DFT results

ZrZnAl2 (space group P4/mmm), on the lattice of ZrAuAl2 by optB88-vdW (remark: doubtful) => Fermi velocity averaged over the Fermi surface 7.762 10⁵ m/s
cubic HfO₂(111)/K₂O(111) stack by r²SCAN+rVV10 with HSE06 band edges => valence band offset E_v(film) − E_v(substrate) -4.33 eV, conduction band offset E_c(film) − E_c(substrate) -2.11 eV
BaHSBr (space group P6₃mc), in the BaHSI lattice by r²SCAN+D3(BJ)-ATM => theoretical bandgap energy 4.36 eV
RbC₃O₃N₇ (space group Pca2₁) by HSE06 => theoretical bandgap energy 3.44 eV
Ge2H12B2N2 (space group P21/c) by LC-ωPBE => theoretical smallest direct gap 10.40 eV
BaAl₂TiO₆ (space group R3̄) by GGA-PBEsol => C33 204.5 GPa, C44 23.93 GPa, VRH Poisson's ratio 0.295, v_L (polycrystal) 6.783 km s⁻¹, transverse acoustic velocity v_T in polycrystalline form 3.660 km s⁻¹, Debye temperature from elastic constants 513.0 K
Rh4ZnIn3 (space group P4/mmm) by r²SCAN => average imaginary part of the interband relative permittivity (800–2500 nm) 23
(001)-oriented YZr₄O₉ surface (space group P1), outermost layer O, subsurface Zr and O, from the bulk band edges by HSE06 => E_vac − E_VBM 2.80 eV
Sb₅Se₅S₂ (space group C2/m) by r²SCAN+rVV10 (remark: elastically unstable) => elastic modulus c46 -7.8 GPa
(112̄0)-oriented ordered Ga₀.₈Al₀.₂P₀.₂Sb₀.₈ surface (space group R3m), film 8.5 angstroms in thickness by OFR2 => surface electron affinity χ 3.91 eV
TiAs2O6H2 (space group P-3), on the lattice of TiAs2O6F2 by SCAN0 => theoretical bandgap energy 5.67 eV
Li3UN3 (space group I4mm) by r²SCAN => G 52 GPa, E-modulus 128 GPa
Ca₇Ga₃N₂ (space group Cmmm) by r²SCAN+rVV10 => D_calc 3.14 g/cm³, energy above the lowest-energy combination of other phases 16 meV atom⁻¹, atomization energy per atom 3.58 eV/atom, DOS at E_F 0.47 per eV per atom
Cs₂Sr₂AsBi (space group P4mm), neutral V(As) center, 24-atom host supercell by evGW0@r²SCAN => theoretical max. energy gap near E_F 0.872 eV
MnGe₂F₆ (space group C2/c) by r²SCAN+U+rVV10 => electron effective mass m* 1.20 m_e
Cu₂MgSiSe₂S₂ (space group Fmm2), at a temperature of 600 K by r²SCAN => frequency below which phonons contribute 50% of κ_L 36 cm^-1, frequency below which phonons contribute 90% of κ_L 117 cm^-1